DFT results

1. BiLaO4 (space group C2/c, No. 15), conduction electrons: HSE06 + SOC peak relaxation-time-normalized power factor at 300 K 2.7 ×10¹⁰ W/(m K² s), peak relaxation-time-normalized power factor at 600 K 7.3 ×10¹⁰ W/(m K² s), peak relaxation-time-normalized power factor at 900 K 13 ×10¹⁰ W/(m K² s)
2. rock-salt indium(III) phosphide (space group Fm-3m, No. 225): r²SCAN DOS at EF 0.56 per eV per atom
3. MoMn3B4 (space group Pm): r²SCAN compression modulus 242 GPa
4. L10 FeNi (space group P4/mmm), neutral Ni vacancy, Ni-rich: r²SCAN formation energy before geometry optimization 2.14 eV, net moment change -0.1 μ_B
5. Rb3Se2Te (space group P-62m, No. 189): G0W0@r2SCAN electron Fermi-surface complexity factor from one-shot GW 47.4, me* (G0W0, lightest direction) 0.08 m_0, assured Nv*K* for electrons from one-shot GW 29.9, assured electron density-of-states effective mass (G0W0) 2.20 m_0
6. Ga4SnTe7 (space group Pmn21, No. 31): r2SCAN+rVV10 atomic volume 33 Å³/atom
7. Br5In4K (space group I4/m, No. 87): r2SCAN+rVV10 K 3p electron count per atom (filled states) 6.0, centroid of the occupied K 3p PDOS (E_VBM = 0) -13.50 eV, In 5s electron count per atom (filled states) 1.9, centroid of the occupied In 5s PDOS (E_VBM = 0) -2.95 eV, In 5p electron count per atom (filled states) 0.8, Br 4p electron count per atom (filled states) 5.4
8. Al2SSe (space group Cm, No. 8): rev-vdW-DF2 atomic volume 24 Å³/atom
9. bismuth arsenide (BiAs) (space group R-3m, No. 166): r2SCAN+rVV10 compression modulus 38 GPa
10. Fe3Al (space group Fm-3m): r²SCAN density 6.67 g/cm³; vs experimental value: density = 6.72 g/cm³
11. zinc germanate (Zn2GeO4) (space group P4122, No. 91), conduction electrons: HSE06 + SOC peak relaxation-time-normalized power factor at 600 K 6.1 ×10¹⁰ W/(m K² s), peak relaxation-time-normalized power factor at 900 K 11 ×10¹⁰ W/(m K² s)
12. CoFe2PdPt4 (space group P4mm, No. 99): r²SCAN C11 400 GPa, C12 96.8 GPa, C13 173 GPa, C33 306 GPa, C44 98.9 GPa, C66 44.6 GPa
13. V3CrSe8 (space group P-3m1): rVV10 (remark: doubtful: the cells may be in different spin or electronic states, so their differences needn't come from the stated change) maximum zone-centre vibrational frequency of the computational cell 294.1 cm-1, largest atomic spin magnetic moment 2.322 μ_B
14. cubic titanium carbide (100) grown on tetragonal copper dialuminide (211): r2SCAN+rVV10 work of separation W_sep 2.36 J m⁻², minimum interfacial distance 1.95 Å, contact potential difference Φ(TiC) − Φ(CuAl2) 0.342 eV
15. Heusler Rh2CuSn (space group Fm-3m): PBEsol + SOC superconducting Tc for a Coulomb pseudopotential of 0.10 0.00 K, superconducting Tc for a Coulomb pseudopotential of 0.16 0.00 K
16. BiGeSe2Y4 (space group P2/m, No. 10): r2SCAN+rVV10 density of states at the Fermi level with spin-orbit coupling 0.25 per eV per atom
17. K2Na2OSe (space group P4mm, No. 99), biaxial ε∥ = -1.6%, (100) plane: HSE06 calculated minimum direct band gap 2.899 eV
18. Ca2O6ReTi (space group P21/c, No. 14): HSE06 calculated band gap 1.4 eV
19. YFeB (space group P4/nmm): SevenNet-l3i5 (machine-learned potential) lowest ω_opt(Γ) (< 0 if imaginary) 106.3 cm-1
20. CaCuMnSe3 (space group P21/m, No. 11): r²SCAN Cu 3d electron count per atom (filled states) 9.7, copper 3d band centre (filled states only, Fermi level at zero) -2.41 eV, Mn 3d electron count per atom (filled states) 5.3, manganese 3d band centre (filled states only, Fermi level at zero) -3.31 eV, Se 4p electron count per atom (filled states) 5.0, selenium 4p band centre (filled states only, Fermi level at zero) -2.96 eV
21. O4PdSr2 (space group Cmmm, No. 65): PBEsol lowest ω_opt(Γ) (< 0 if imaginary) 93.66 cm-1
22. C14H13N3O6 (space group P21, No. 4): r2SCAN+rVV10 electron effective mass mn* (density of states) 11 m_0, effective density of states in the conduction band at 300 K 8.6e+20 per cm³, energy separation between the two lowest conduction bands 0.00 eV, effective mass (holes) 11 m_0, m*_DOS,h 8.2 m_0, valence band effective density of states Nv at 300 K 5.9e+20 per cm³
23. CsK2O4Tc (space group I-42m, No. 121): r²SCAN G-modulus 6.8 GPa, Young's modulus (Y) 19.0 GPa, negative ratio of transverse to axial strain 0.40, density 3.68 g/cm³, B 31.3 GPa, universal elastic anisotropy index 11
24. RbS2Sb (space group P-1, No. 2), holes: r2SCAN + SOC thermopower at 300 K for a doping level of 1e+18 cm⁻³ 705 μV/K, thermopower at 300 K for a doping level of 1e+19 cm⁻³ 507 μV/K, thermopower at 300 K for a doping level of 1e+20 cm⁻³ 310 μV/K, thermopower at 300 K for a doping level of 1e+21 cm⁻³ 118 μV/K
25. scheelite lutetium niobate: r²SCAN formation energy from the elements -3.4 eV per atom
26. NO3PSr2 (space group Pnma, No. 62), V_Sr, Wyckoff 4c, x = 0.16, y = 0.25, z = 0.58: r2SCAN with HSE06 band edges (-/2-) charge transition level above the VBM 1.58 eV, (-/2-) charge transition level below the CBM 3.67 eV
27. Ag12Au3In (space group P4/mmm, No. 123): r²SCAN density of states at the Fermi level with spin-orbit coupling 0.26 per eV per atom
28. HfNORb (space group Pbca, No. 61): HSE06 calculated direct band gap 2.97 eV
29. Cs2ZnGeCl6 (space group Fm-3m): r2SCAN+rVV10 atomic volume 27 Å³/atom
30. 2H-tungsten diselenide, Zn_W: HSE06 (remark: further charges may be stable) zero-phonon line energy E_ZPL for capture of an electron by the defect with charge 0 1.15 eV, relaxation energy for electron capture in charge state 0 0.06 eV, peak emission energy Eem for electron capture at charge 0 (if radiative) 1.09 eV, photoluminescence linewidth at 300 K for recombination of a conduction-band electron with the defect in charge state 0 0.13 eV
31. F8MgSrZn2 (space group Cmmm, No. 65), biaxial ε∥ = +0.8%, (001) plane: PBEsol (remark: without LO-TO splitting) top zone-centre optical mode 484 cm-1
32. TiTa3 (space group P4/mmm): r²SCAN N_3d(EF) of Ti in states/(eV·Ti atom) 1.34, N_5d(EF) of Ta in states/(eV·Ta atom) 1.01